Computed values

| formula | space group | case | theory | result | experiment |
|---|---|---|---|---|---|
| Ba3 Ho2 O6 | R-3c | - | r2SCAN, harmonic | upper edge divided by lower edge of the lowest-frequency gap in the r2SCAN phonon spectrum (set to 1 without a gap) 1.04; r2SCAN-calculated energy of zero-point motion 43.0 meV atom⁻¹; S_vib(298 K, r2SCAN) 323 J/(mol K) | - |
| Pb1 Se2 Sn1 | R-3m | - | GGA-PBEsol | lowest zone-centre optic mode frequency (negative when imaginary) 44.07 cm^-1; linear CTE α_avg (300 K) 19.11 ×10⁻⁶ K⁻¹; Grüneisen coefficient at a temperature of 300 K 2.111; constant-pressure heat capacity (Cp) at 300 K 101.68 J/(mol K); entropy at 298.15 K 194.48 J/(mol K) | - |
| LiDyS2 | P63mc | - | PBEsol, harmonic | ratio of upper to lower edge frequency of the lowest phonon band gap (PBEsol, 1 if no gap) 1; harmonic ZPVE at the GGA-PBEsol level 36.1 meV atom⁻¹; vibrational entropy at 298 K (PBEsol) 120.8 J/(mol K) | - |
| As5 Sr2 Y5 | I4/mmm | element: Sr | a learned potential, harmonic, at constant volume, on a structure that the potential relaxed and DFT didn't | MLIP harmonic CV(298 K) 287 J/(mol K) | - |
| LaRu4Ge4 | P4/mmm | element: Ge | a learned potential, harmonic, at constant volume, on a structure that the potential relaxed and DFT didn't | MLIP harmonic CV(298 K) 210.6 J/(mol K) | - |
| rock-salt RbCl | Fm-3m | - | GGA-PBEsol | linear CTE α_avg (300 K) 37.18 ×10⁻⁶ K⁻¹; Grüneisen coefficient at a temperature of 300 K 1.603; constant-pressure heat capacity (Cp) at 300 K 51.62 J/(mol K); entropy at 298.15 K 95.08 J/(mol K) | linear thermal expansion coefficient 35.3 10⁻⁶/K (NaCl structure, 283 K, dilatometer), Grüneisen parameter 1.45 (300 K), heat capacity 12.3 cal/(mol K) (298 K), standard entropy 94.56 J/(mol K) |
| HfW3N | P4/nmm | - | PBEsol, quasi-harmonic to first order, at constant pressure, with the electrons' part, if any | Cp at 300 K (PBEsol) 112.5 J/(mol K) | - |
| Ag1 Au3 Mg4 | Im-3m | - | PET-OMAD-S (machine-learned potential) | linear CTE α_avg (300 K) 21.36 ×10⁻⁶ K⁻¹; Grüneisen coefficient at a temperature of 300 K 2.293; constant-pressure heat capacity (Cp) at 300 K 197.20 J/(mol K); entropy at 298.15 K 315.28 J/(mol K) | - |